First-principles data

According to r2SCAN+rVV10 shifted to the HSE06 gap, CsYSnBr6 (space group #149) has a RI at 589 nm (polarization ⊥ c) of 1.96 and a real part of the refractive index for E ∥ c at 589 nm of 1.89.

According to r2SCAN+rVV10 shifted to the HSE06 gap, C15H8FNO2 (space group #2) has a 589 nm refractive index along an indicatrix axis inclined at 45° to b of 1.50, a real part of the refractive index at 589 nm with the electric field 34° off the a axis of 2.10 and a refractive index at 589 nm at 16° to the c axis of 2.46.

According to r2SCAN+rVV10 shifted to the HSE06 gap, AsI3F6 (space group #2) has a real part of the refractive index at 589 nm with the electric field 49° off the a axis of 1.68, a 589 nm refractive index along an indicatrix axis inclined at 42° to b of 1.88 and a refractive index at 589 nm at 32° to the c axis of 2.48.

According to r2SCAN shifted to the HSE06 gap+SOC, FrLiCdPo2 (space group #119) has a RI at 589 nm (polarization ⊥ c) of 3.20 and a real part of the refractive index for E ∥ c at 589 nm of 2.93.

At the r2SCAN+rVV10 shifted to the HSE06 gap level, RbCuAuBr6 (space group #1) shows a 589 nm refractive index along an indicatrix axis inclined at 48° to b of 1.95, a real part of the refractive index at 589 nm with the electric field 41° off the a axis of 2.78 and a 589 nm refractive index along an indicatrix axis inclined at 45° to b of 3.62.

At the r2SCAN shifted to the HSE06 gap level, Ba3CaSn2O6 (space group #164) shows a RI at 589 nm (polarization ⊥ c) of 2.32 and a real part of the refractive index for E ∥ c at 589 nm of 2.14.

At the r2SCAN+rVV10 shifted to the HSE06 gap level, AcHTe (space group P-6m2) shows a RI at 589 nm (polarization ⊥ c) of 2.87 and a real part of the refractive index for E ∥ c at 589 nm of 2.96.

At the r2SCAN shifted to the HSE06 gap level, SrAgIO6 (space group #149) shows a RI at 589 nm (polarization ⊥ c) of 2.88 and a real part of the refractive index for E ∥ c at 589 nm of 2.15.

At the r2SCAN+rVV10 shifted to the HSE06 gap level, C13H7Cl3O2 (space group P-1) shows a real part of the refractive index at 589 nm with the electric field 37° off the a axis of 1.72, a 589 nm refractive index along an indicatrix axis inclined at 42° to b of 1.78 and a refractive index at 589 nm at 45° to the c axis of 2.05.

According to r2SCAN shifted to the HSE06 gap, NaBaZr2F11 (space group #88) has a RI at 589 nm (polarization ⊥ c) of 1.55 and a real part of the refractive index for E ∥ c at 589 nm of 1.57.

At the r2SCAN+U+rVV10 shifted to the HSE06 gap level, CsMgMoCl6 (space group #149) shows a RI at 589 nm (polarization ⊥ c) of 1.76 and a real part of the refractive index for E ∥ c at 589 nm of 1.75.

At the r2SCAN+U+rVV10 shifted to the HSE06 gap level, CoFeCl4 (space group #112) shows a RI at 589 nm (polarization ⊥ c) of 1.82 and a real part of the refractive index for E ∥ c at 589 nm of 1.83.

According to r2SCAN+U shifted to the HSE06 gap, SrGeMoO5 (space group #15) has a real part of the refractive index for E ∥ c at 589 nm of 0.69, a refractive index along a* (λ = 589 nm) of 2.00 and a RI at 589 nm (along b) of 2.01.

According to r2SCAN shifted to the HSE06 gap, Cs2Pt(CN)4Cl2 (space group #15) has a real part of the refractive index at 589 nm with the electric field 22° off the a axis of 1.71, a refractive index at 589 nm at 64° to the c axis of 1.75 and a RI at 589 nm (along b) of 1.77.

According to r2SCAN shifted to the HSE06 gap, LaCuSeS (space group P21/c) has a refractive index at 589 nm nearly normal to the bc plane of 3.14, a refractive index at 589 nm at 10° to the c axis of 3.34 and a RI at 589 nm (along b) of 3.35.

According to r2SCAN shifted to the HSE06 gap, K2MoO3(SeO3) (space group #14) has a real part of the refractive index at 589 nm with the electric field 26° off the a axis of 1.79, a refractive index at 589 nm at 49° to the c axis of 1.92 and a RI at 589 nm (along b) of 1.95.